According to r2SCAN+rVV10, C8H6O4S2W [P-1] (at 1 GPa) has an electron band mass of 2.91 m0.
At the PBEsol level, MgCN2 [#166] (-3% strain along [0001], no Poisson relaxation) shows an electron band mass of 0.97 m0.
According to r2SCAN, Zn3BeSe4 [P-43m] has an electron band mass of 0.17 m0.
At the r2SCAN level, Bi2(SeO3)3 [#14] shows an electron band mass of 1.80 m0.
At the r2SCAN+D3(BJ)-ATM level, C7H8Cl2O4 [#5] (under 8 GPa pressure) shows an electron band mass of 3.77 m0.
According to r2SCAN, Bi2ZnZrO6 [#146] has an electron band mass of 0.68 m0.
According to r2SCAN, Ca2PbCuF8 [P-1] has an electron band mass of 17.00 m0.
According to r2SCAN, Cu3PSe4 [I-42m] (remark: doubtful) has an electron band mass of 0.07 m0.
At the r2SCAN+rVV10 level, K4Tm3ScSe8 [#166] shows an electron band mass of 0.74 m0.
At the r2SCAN level, Ba2LaRuO6 [#12] shows an electron band mass of 1.10 m0.
According to r2SCAN, YAgS2 [#156] has an electron band mass of 0.98 m0.
According to r2SCAN+rVV10, PaOSI [#160] has an electron band mass of 7.50 m0.
According to r2SCAN+rVV10, C22H16Cl4CuS18 [#2] has an electron band mass of 10.00 m0.
At the OFR2 level, SnPt3S8 [#12] shows an electron band mass of 0.43 m0.
According to optB88-vdW, K2CdSnI6 [#146] has an electron band mass of 0.37 m0.
At the PBEsol+D3(BJ) level, Na2TeBr6 [#225] shows an electron band mass of 0.26 m0.
At the r2SCAN+U level, Ce2InBr8 [#12] shows an electron band mass of 2.00 m0.
At the HISS level, Ag2SnTiS4 [#31] shows an electron band mass of 0.88 m0.
According to HSE06, Cu4Sn2Se3STe2 [P1] has an electron band mass of 0.10 m0.
According to HSE06, BaAu2SiTe3Se [Cm] has an electron band mass of 0.12 m0.
At the PBEsol level, ordered Sn0.5Ge0.1Si0.4 [#44] (remark: doubtful: the gap is so narrow that the bands may be inverted) shows an electron band mass of 0.12 m0.
At the r2SCAN+rVV10 level, Cs2LaUSe4 [#10] shows an electron band mass of 0.47 m0.
According to HSE12s, Ba4CuAuSb2 [#123] has an electron band mass of 0.18 m0.
At the r2SCAN level, Ca2GdTaO6 [#7] shows an electron band mass of 5.60 m0.
According to r2SCAN+U, Mn3FeNb8O24 [#3] has an electron band mass of 8.80 m0.
According to r2SCAN, Ag2MnSnS4 [#121] has an electron band mass of 0.26 m0.
According to optB86b-vdW, Tl2AgRhCl6 [Fm-3m] has an electron band mass of 0.40 m0.
At the r2SCAN level, Ba2AgSb [R3m] shows an electron band mass of 0.43 m0.
At the PBEsol level, ordered CuTa0.75Nb0.25O3 [#5] (remark: doubtful) shows an electron band mass of 1.72 m0.
According to r2SCAN, Y2O3 [#167] has an electron band mass of 0.57 m0.
At the r2SCAN+rVV10 level, C9H20Cl4N4O2Si [#4] shows an electron band mass of 4.50 m0.
According to r2SCAN, K2Na2Sb2F10·3H2O [#63] has an electron band mass of 1.40 m0.